Simulation summary

[DFT-r2SCAN] monoclinic Y4CNSe2 (P2/m, #10): shear modulus = 74.2 GPa, Young's modulus = 182 GPa, Poisson ratio = 0.22, density = 5.75 g/cm³, hydrostatic bulk modulus = 110 GPa, universal anisotropy index = 0.17
[DFT-r2SCAN] orthorhombic Ta2ZrC3 (Immm, #71): shear modulus = 215 GPa, Young's modulus = 521 GPa, Poisson ratio = 0.21, density = 11.6 g/cm³, hydrostatic bulk modulus = 302 GPa, universal anisotropy index = 0.15
[DFT-r2SCAN] orthorhombic NiHf3N (Cmcm, #63): shear modulus = 101 GPa, Young's modulus = 257 GPa
[DFT-r2SCAN] hexagonal Au6Sr2Ba (P6/mmm, #191): shear modulus = 17.8 GPa, Young's modulus = 48.3 GPa, Poisson ratio = 0.35, density = 10.4 g/cm³, hydrostatic bulk modulus = 47.9 GPa, universal anisotropy index = 0.82